Crystal & Space group & Method & Result \\
\hline
Cd3 S3 Se1 Zn1 & R3m, No. 160 & Stillinger-Weber (force field) & cell volume (hexagonal axes, 24 atoms) 582.1 Å³; volume per atom 24.26 Å³ \\
Al3 Ga1 N2 P1 Sb1 & Amm2, No. 38 & GGA-PBEsol & volume of the unit cell (Z = 2) 261.4 Å³ \\
Au2CuSn3 & Cm & PET-OMat-S (machine-learned potential) & cell volume 537.5 Å³; number of formula units Z 4 \\
Al1 Cu1 Pt1 & F-43m, No. 216 & EAM (force field) & cell volume V 187.4 Å³; number of formula units Z 4 \\
ThCr2Si2-type LaPd$_2$As$_2$ & - & optB88-vdW & cell volume (Z = 2) 199.2 Å³ \\
Th3 Y1 & R-3m, No. 166 & GGA-PBEsol & volume of the unit cell (hexagonal axes, 12 atoms) 365.0 Å³; volume per atom 30.42 Å³ \\
Ag1 Cs2 S3 Ta1 Te1 & Cc, No. 9 & r2SCAN+rVV10 & volume of the conventional unit cell 1093 Å³; number of formula units Z 4; volume per atom 34.16 Å³ \\
Ge1 Mo1 O4 & P2$_1$2$_1$2, No. 18 & r2SCAN+U & unit-cell volume (Z = 2) 123.5 Å³; volume per atom 10.29 Å³ \\
Nb1 O6 Si2 & P-31m, No. 162 & MACE-MPA-0 (machine-learned potential) & unit cell volume (9 atoms) 86.29 Å³ \\
Na2 Te4 Ti1 Tl2 & C222, No. 21 & HSE & conventional cell volume (Z = 2) 777.6 Å³ \\
cubic boron monoarsenide & - & GGA-PBEsol & unit cell volume (8 atoms) 108.4 Å³ \\
Y3Zn3Ga8 & Immm & r²SCAN & volume of the conventional unit cell (Z = 2) 510.2 Å³; volume per atom 18.22 Å³ \\